NaCl-type neptunium monophosphide by PBEsol -> phonon-limited resistivity at 300 K 24.0 μΩ cm
orthorhombic MgAg4Zn3 (No. 25) by r2SCAN -> field gradient Vzz (Mg) 0.95 ×10²¹ V/m², field gradient's asymmetry (Mg) 0.01, quadrupole coupling size (Mg) 4.55 MHz, highest NQR line (Mg) 1.36 MHz
ZnMoO4 (P-1) by r2SCAN -> electron effective mass 5.30 electron masses
orthorhombic silver thiophosphate (Ag3PS4) (No. 31) by r²SCAN + spin-orbit coupling -> undoped Seebeck coefficient (900 K) -634 μV/K
monoclinic GdGaGe2O7 (No. 14) by r2SCAN -> elastic constant (C11) 180 GPa, elastic constant (C12) 83.4 GPa, elastic constant (C13) 98.1 GPa, elastic constant (C22) 299 GPa, elastic constant (C23) 115 GPa, elastic constant (C33) 239 GPa
tetragonal AgMg2AlTe4 (No. 121) by r²SCAN and r²SCAN+rVV10 (remark: signs depend on the cell's orientation) -> Pockels coefficient (r63) 2.28 pm/V, Pockels coefficient (r41) 2.24 pm/V
tetragonal yttrium fluoroselenide (YSeF) (No. 129) by r2SCAN -> bulk modulus 99 GPa
orthorhombic Ga5BP6 (No. 25) by HISS+SOC -> computed band gap 2.03 eV
tetragonal Cs2CuMnBr6 (No. 129) by r²SCAN+U+rVV10 -> site moments (Cu) -0.41 μB, site moments (Mn) 4.37 μB
monoclinic Fe6O7F5 (No. 5), at 600 K by r²SCAN+U -> lattice thermal conductivity 3.4 W/(m K), isotopically pure lattice thermal conductivity 3.4 W/(m K), lattice thermal conductivity in 100 nm grains 2.9 W/(m K), lattice thermal diffusivity 0.95 mm²/s, isochoric heat capacity 3.55 MJ/(m³ K), heat capacity weighted anharmonic linewidth percent of frequency 4.8
6H-silicon carbide by r2SCAN (remark: signs depend on the cell's orientation) -> electrons' part of the Pockels coefficient (r13) -0.54 pm/V, electrons' part of the Pockels coefficient (r51) -0.52 pm/V
triclinic aluminum vanadate (AlVO4) (No. 2), Mg_Al, site 2i at 0.46 0.38 0.71 by r²SCAN with HSE06 band edges (remark: further charges may be stable) -> unpaired electrons (charge 0) 1, unpaired electrons (charge -1) 0.00
Ruddlesden–Popper Nd2Ti2O5S2, O_S by r²SCAN with HSE06 band edges -> unpaired electrons (charge +1) 1, unpaired electrons (charge 0) 0.00
tetragonal LiErO2 (001), O termination above LiEr, from the bulk band edges by r2SCAN (remark: 4f levels left out) -> surface ionization energy 4.56 eV
monoclinic La2NSeF (No. 12), p-type transport by r²SCAN + spin-orbit coupling -> highest power factor over relaxation time (300 K) 13 ×10¹⁰ W/(m K² s), highest power factor over relaxation time (600 K) 22 ×10¹⁰ W/(m K² s), highest power factor over relaxation time (900 K) 27 ×10¹⁰ W/(m K² s)
K2LaPu3O12 (C2/m) by r²SCAN+U -> volume 16.7 Å³ per atom
orthorhombic K5Pb3As3 (No. 62) by r²SCAN+rVV10 -> electrons per atom (filled shells, K 3p) 6.0, band centre from the valence band top (filled shells, K 3p) -14.72 eV, electrons per atom (filled shells, Pb 6s) 1.7, band centre from the valence band top (filled shells, Pb 6s) -8.02 eV, electrons per atom (filled shells, Pb 6p) 2.4, electrons per atom (filled shells, As 4s) 1.7
monoclinic IGZO (InGaZnO4) (No. 10), Mg_Zn-N_O complex, an ordered alloy by PBE0 (remark: Mg_Zn–N_O(+4) has rearranged away from the named sites; Mg_Zn–N_O(+4) may not be converged) -> transition level above valence band (+4/0) 1.30 eV
tetragonal La2AgBi (No. 123) by r²SCAN+rVV10 -> field gradient Vzz (La) 3.43 ×10²¹ V/m², field gradient's asymmetry (La) 0.44, quadrupole coupling size (La) 17.1 MHz, highest NQR line (La) 3.59 MHz, field gradient Vzz (Ag) -4.83 ×10²¹ V/m², field gradient's asymmetry (Ag) 0.00
monoclinic SrZnF5 (No. 15) by r2SCAN -> quadrupole coupling size (Zn) 23.1 MHz, highest NQR line (Zn) 6.60 MHz
orthorhombic Cd2Pb3S3Se2 (No. 44) by r2SCAN -> computed smallest direct gap 1.241 eV
tetragonal silver periodate (AgIO4) (No. 88) by r2SCAN -> bulk modulus 52 GPa
orthorhombic Ba4LuSbO8 (No. 65) by r2SCAN -> electrons per atom (filled shells, Sb 5s) 0.7, band centre from the valence band top (filled shells, Sb 5s) -7.96 eV, electrons per atom (filled shells, Sb 5p) 1.1, band centre from the valence band top (filled shells, Sb 5p) -4.70 eV, electrons per atom (filled shells, O 2p) 5.2, band centre from the valence band top (filled shells, O 2p) -1.96 eV
KBaSbS4 (P21/m) by r²SCAN+rVV10 shifted to the HSE06 gap -> onset of direct absorption at 1 per μm 3.01 eV, computed onset above band gap 0.07 eV, onset of direct absorption at 10 per μm 3.52 eV, direct absorption at 589 nm 0.00 per μm, efficiency of an ideal solar cell 0.5 μm thick by direct absorption 4.4 %